Fe2Co2Ni5 [C2/m]; MEAM (force field); bulk modulus K: 194 GPa
Ba7Al4Sb9 [Pmmn]; r2SCAN+rVV10; bulk modulus K: 35 GPa
Ca3CoRhO6 [P-1]; r2SCAN+U; bulk modulus K: 127 GPa
stillwellite-type BaBPO5; r2SCAN; bulk modulus K: 89 GPa
RbGaGe [P63/mmc]; PBEsol; bulk modulus K: 31 GPa
Cs2HfCl4F2 [C2/m]; r2SCAN+rVV10; bulk modulus K: 13 GPa
ScIr5Al4 [P4/mmm]; r2SCAN; bulk modulus K: 228 GPa
BaMn3FeF11 [P63]; r2SCAN; bulk modulus K: 65 GPa
Y3Cu2Zn4 [C2/m]; r2SCAN; bulk modulus K: 74 GPa
GeS [P2_13]; r2SCAN; bulk modulus K: 29 GPa [expt.: GeS (alpha-SnS type, Pnma): bulk modulus 40.7 GPa]
AgGa3As2Se2 [P-4m2]; r2SCAN; bulk modulus K: 64 GPa
Ti5S4 [I4/m]; r2SCAN; bulk modulus K: 102 GPa